DFT results

* Mg3Te2O6Br2 (space group C2/m): r2SCAN+rVV10 (remark: elastically unstable) elastic constant C44 -0.3 GPa, elastic constant C55 25.6 GPa, elastic constant C66 26.2 GPa, elastic constant C15 -2.8 GPa, elastic constant C25 -7.1 GPa, elastic constant C35 -3.9 GPa
* Al3Pd3Mg (space group R-3m): r2SCAN elastic constant C11 198 GPa, elastic constant C12 85.4 GPa, elastic constant C13 84.4 GPa, elastic constant C33 246 GPa, elastic constant C44 41.1 GPa, elastic constant C14 18.0 GPa
* C4H8AgNO2S (space group P212121): r2SCAN+rVV10 elastic constant C44 8.7 GPa, elastic constant C55 3.9 GPa, elastic constant C66 22.9 GPa
* Mn2Fe3WP6O24 (space group R3): r2SCAN+U elastic constant C11 237 GPa, elastic constant C12 111 GPa, elastic constant C13 92.4 GPa, elastic constant C33 195 GPa, elastic constant C44 47.7 GPa, elastic constant C14 -1.5 GPa
* Ni4MnMg (space group F-43m): r2SCAN elastic constant C11 233 GPa, elastic constant C12 110 GPa, elastic constant C44 89.9 GPa
* Mn7H4P6O24 (space group P-1): r2SCAN+U elastic constant C44 46.2 GPa, elastic constant C55 36.1 GPa, elastic constant C66 34.3 GPa, elastic constant C14 -7.2 GPa, elastic constant C15 -6.4 GPa, elastic constant C16 9.5 GPa
* La4YIn (space group P21/m): r2SCAN elastic constant C11 58.2 GPa, elastic constant C12 22.7 GPa, elastic constant C13 20.9 GPa, elastic constant C22 55.8 GPa, elastic constant C23 18.7 GPa, elastic constant C33 62.9 GPa
* AlFe3Mn (space group P21/c): r2SCAN elastic constant C46 -35.6 GPa
* TiInCuTe3 (space group Cmcm): r2SCAN+rVV10 elastic constant C11 85.9 GPa, elastic constant C12 27.6 GPa, elastic constant C13 17.1 GPa, elastic constant C22 49.0 GPa, elastic constant C23 17.6 GPa, elastic constant C33 94.3 GPa
* Sc2Y (space group C2/m): r2SCAN elastic constant C44 33.0 GPa, elastic constant C55 27.3 GPa, elastic constant C66 30.9 GPa, elastic constant C15 -5.4 GPa, elastic constant C25 10.6 GPa, elastic constant C35 5.5 GPa
* AgBi4F13 (space group I-4): r2SCAN elastic constant C16 2.9 GPa
* C10H22Cl2CuN2 (space group C2): r2SCAN+rVV10 elastic constant C44 0.1 GPa, elastic constant C55 10.5 GPa, elastic constant C66 3.6 GPa, elastic constant C15 3.3 GPa, elastic constant C25 -2.7 GPa, elastic constant C35 1.9 GPa
* CaLaIrGa (space group Amm2): r2SCAN elastic constant C11 102 GPa, elastic constant C12 54.1 GPa, elastic constant C13 48.9 GPa, elastic constant C22 90.1 GPa, elastic constant C23 41.5 GPa, elastic constant C33 79.1 GPa
* Bi7O5F11 (space group C2): r2SCAN elastic constant C44 24.8 GPa, elastic constant C55 37.1 GPa, elastic constant C66 24.2 GPa, elastic constant C15 6.9 GPa, elastic constant C25 -0.8 GPa, elastic constant C35 0.5 GPa
* BaSrC2O6 (space group C2/c): r2SCAN elastic constant C44 20.8 GPa, elastic constant C55 24.7 GPa, elastic constant C66 36.1 GPa, elastic constant C15 6.9 GPa, elastic constant C25 -4.1 GPa, elastic constant C35 19.0 GPa
* CaMn3P4O14 (space group P21/c): r2SCAN+U elastic constant C11 130 GPa, elastic constant C12 58.5 GPa, elastic constant C13 70.8 GPa, elastic constant C22 124 GPa, elastic constant C23 74.3 GPa, elastic constant C33 174 GPa
* SnSrF6 (space group R-3): r2SCAN elastic constant C15 -2.5 GPa
* Sc8As3Se4 (space group C2/m): r2SCAN elastic constant C11 192 GPa, elastic constant C12 30.4 GPa, elastic constant C13 30.2 GPa, elastic constant C22 189 GPa, elastic constant C23 30.6 GPa, elastic constant C33 189 GPa
* ZrCu2Se2S (space group C2/m): r2SCAN elastic constant C11 104 GPa, elastic constant C12 35.8 GPa, elastic constant C13 34.8 GPa, elastic constant C22 116 GPa, elastic constant C23 33.1 GPa, elastic constant C33 62.2 GPa
* MnC4H4O4·4H2O (space group P-1): r2SCAN+U+rVV10 elastic constant C24 -6.2 GPa, elastic constant C25 -2.9 GPa, elastic constant C26 11.4 GPa, elastic constant C34 -5.2 GPa, elastic constant C35 -3.7 GPa, elastic constant C36 7.7 GPa
* YIrPtGe2 (space group P4/nmm): r2SCAN elastic constant C11 223 GPa, elastic constant C12 127 GPa, elastic constant C13 137 GPa, elastic constant C33 197 GPa, elastic constant C44 56.2 GPa, elastic constant C66 75.9 GPa
* SbAs2 (space group C2/m): r2SCAN+rVV10 elastic constant C44 10.5 GPa, elastic constant C55 30.0 GPa, elastic constant C66 54.4 GPa, elastic constant C15 -10.3 GPa, elastic constant C25 3.1 GPa, elastic constant C35 -32.0 GPa
* ZrY2O5 (space group Pnma): r2SCAN elastic constant C11 304 GPa, elastic constant C12 122 GPa, elastic constant C13 114 GPa, elastic constant C22 400 GPa, elastic constant C23 113 GPa, elastic constant C33 294 GPa
* RuV2Si (space group Ama2): r2SCAN elastic constant C44 164 GPa, elastic constant C55 127 GPa, elastic constant C66 132 GPa